First-principles data

r2SCAN+rVV10 gives KLiSiF6 in P312 a density of 2.62 g/cm³, an energy above competing phases of 21 meV/atom and a cohesive energy of 4.83 eV/atom.
r2SCAN+rVV10 predicts that OsI3 in Pmmn has a density of 7.11 g/cm³ and a cohesive energy of 3.13 eV/atom.
r²SCAN predicts that rhombohedral TlOCl in No. 166 has a density of 7.23 g/cm³, an energy above competing phases of 18 meV/atom and a cohesive energy of 2.89 eV/atom.
r²SCAN predicts that tetragonal Sr2SiO4 in No. 139 has a density of 5.28 g/cm³, an energy above competing phases of 232 meV/atom and a cohesive energy of 5.87 eV/atom. When Sr2SiO4 (orthorhombic, Pnma) is measured, the density is 4.5 g/cm³ (298 K).
r²SCAN predicts that KNiO in I4/mmm has a density of 3.28 g/cm³, an energy above competing phases of 105 meV/atom and a cohesive energy of 3.79 eV/atom.
r2SCAN+U predicts that monoclinic LiCuCoF6 in No. 7 has a density of 3.25 g/cm³ and an energy above competing phases of 100 meV/atom.
r2SCAN+rVV10 gives Na4CuAgSb2 in Amm2 a density of 4.25 g/cm³, an energy above competing phases of 18 meV/atom and a cohesive energy of 2.56 eV/atom.
r2SCAN+rVV10 gives rhombohedral Ba2BiO3I in No. 148 a density of 5.78 g/cm³, an energy above competing phases of 40 meV/atom and a cohesive energy of 4.68 eV/atom.
r2SCAN+rVV10 gives CaLa3SnSe3 in Pm-3m a density of 5.64 g/cm³, a cohesive energy of 5.24 eV/atom and a states at Fermi level of 0.32 per eV per atom.
r2SCAN+rVV10 gives monoclinic AgOCN in No. 11 a density of 4.44 g/cm³, an energy above competing phases of 237 meV/atom and a cohesive energy of 4.91 eV/atom. In experiments on AgOCN (P21/m), the density is 4 g/cm³ (293 K).
r²SCAN predicts that orthorhombic BaHgIn in No. 62 has a density of 7.85 g/cm³, an energy above competing phases of 24 meV/atom, a cohesive energy of 2.23 eV/atom and a states at Fermi level of 0.76 per eV per atom.
r²SCAN gives tetragonal Ba3La2Al2O7(O2)2 in No. 107 a density of 6.06 g/cm³, an energy above competing phases of 44 meV/atom and a cohesive energy of 5.89 eV/atom.
r²SCAN gives monoclinic Ge2InSbTe5 in No. 8 a density of 5.905 g/cm³, a mean distance to the nearest neighbour of 2.788 Å, a lattice constant a of 13.37 Å, a lattice constant b of 6.063 Å, a lattice constant c of 9.726 Å and a β of the conventional cell of 133.3 °. Measurements on Ge2InSbTe5 (trigonal, P-3m1) find a density of 6.4356 g/cm³ (X-ray density from lattice parameters).
r²SCAN gives cubic Na13Mg4(CO3)8Cl5 in No. 196 a density of 2.53 g/cm³, an energy above competing phases of 11 meV/atom and a cohesive energy of 4.94 eV/atom.
r2SCAN+rVV10 predicts that Au2BrCl in P42cm has a density of 8.21 g/cm³, an energy above competing phases of 15 meV/atom and a cohesive energy of 2.81 eV/atom.
r²SCAN gives triclinic MnPt(CN)3 in No. 2 a density of 4.73 g/cm³, an energy above competing phases of 259 meV/atom and a cohesive energy of 5.70 eV/atom.